| formula | space group | case | functional | remark | result |
|---|---|---|---|---|---|
| Ag$_2$CdGeSe$_2$Te$_2$ | C2 | +1% axial strain in the [010] direction | DFT-r2SCAN | - | lowest Γ-point phonon frequency excluding acoustic modes (imaginary reported as negative) 27.80 cm⁻¹ |
| MgPdCm2O6 | P21/c | - | DFT-r2SCAN | - | principal EFG component V$_{zz}$ at the Mg site -0.28 ×10²¹ V/m²; EFG asymmetry parameter η at the Mg site 0.75; Mg quadrupolar coupling constant C$_Q$ (absolute value) 1.37 MHz; max. NQR freq. (Mg) 0.377 MHz |
| La$_2$NiPt$_4$Ga$_3$ intermetallic | P-4m2 | - | DFT-r2SCAN | - | ε$_2$ at 3 eV excluding the intraband (Drude) term 9.1; ε$_2$ at 5 eV excluding the intraband (Drude) term 8.3 |
| CdMn2Br6 | C2/m | sheet, 2 layers | DFT (LDA) | - | net spin moment 1.11 Bohr magnetons per atom |
| CuAu-I ordered InGaAs$_2$ | P-4m2 | (Te$_\text{As}$–Zn$_\text{Ga}$) defect complex, ordered mixed crystal | DFT-HSE06 | shallow levels aren't counted | charge state with the lowest formation energy at every E$_F$ in the gap 0 e |
| Cr$_2$CAs | R-3m | - | DFT-r2SCAN | - | plasma frequency 2.87 eV; r.m.s. Fermi speed 3.69 ×10⁵ m/s; ρ$_{0λ}$ product 22.4 ×10⁻¹⁶ Ω m²; minimum unscreened plasma frequency 1.88 eV; maximum plasma frequency 3.26 eV; best-axis ρλ 17.4 ×10⁻¹⁶ Ω m² |
| Sr2YTaO6 | P21/c | (100) surface | DFT-r2SCAN | - | r2SCAN molecular adsorption energy of H$_2$ -0.15 eV |
| TiMo3N4 | Pm-3m | - | DFT-r2SCAN | - | shortest Mo–N distance 2.16 Å; shortest Ti–N distance 2.16 Å |
| H$_3$OBr | - | neutral Vac$_\text{Br}$ center in a sheet, 35-site supercell | MS-B86bl | - | total spin magnetic moment of the cell 1 Bohr magnetons; maximum site-projected spin moment 0.042 Bohr magnetons |
| SNAS (Sr$_3$Al$_3$NbSi$_2$O$_{14}$) | - | for T = 300 K | DFT-r2SCAN | - | κ$_{lat}$ 2.6 W/(m K); lattice thermal conductivity κ$_{pure}$ of isotopically pure material 2.6 W/(m K); phonon thermal conductivity κ$_{ph}$ in grains of size 100 nm 2.2 W/(m K); lattice component of thermal diffusivity 1.2 mm²/s; C$_V$/V 2.26 MJ/(m³ K); specific-heat-weighted anharmonic phonon linewidth in percent of frequency 2.1 |
| Ca$_4$P$_6$O$_{19}$ | P-1 | La$_\text{Ca}$ center, Wyckoff 2i, x = 0.19, y = 0.01, z = 0.63, growth conditions giving the defect its lowest formation energy | r2SCAN with HSE06 band edges | - | formation energy with the Fermi level at midgap 0.58 eV |
| CaSc$_2$ intermetallic | P4/nmm | - | DFT-r2SCAN | - | plasma frequency 1.82 eV; r.m.s. Fermi speed 2.04 ×10⁵ m/s; ρ$_{0λ}$ product 33.2 ×10⁻¹⁶ Ω m²; minimum unscreened plasma frequency 1.31 eV; maximum plasma frequency 2.03 eV; best-axis ρλ 26.0 ×10⁻¹⁶ Ω m² |
| ZrTiRh$_2$Bi$_2$ intermetallic | Pm | - | DFT-r2SCAN | - | E above hull 10 meV atom⁻¹; cohesion energy 5.01 eV atom⁻¹; theoretical density 10.03 g/cm^3; heat of formation with spin-orbit effects included -0.662 eV atom⁻¹ |
| antiperovskite K$_3$OBr | - | - | r2SCAN+rVV10 | - | shortest K–O distance 2.57 Å; shortest K–Br distance 3.64 Å |
| cadmium magnesium zinc sulfide Cd$_2$Mg$_3$ZnS$_6$ | P1 | - | DFT-r2SCAN | - | ε(0) 7.5 |
| brannerite-type zinc metavanadate | - | Mo$_\text{V}$ center | r2SCAN with HSE06 band edges | further charges may be stable | transition level ε(+/0) measured from the VBM 3.18 eV; transition level ε(+/0) measured down from the CBM 0.64 eV |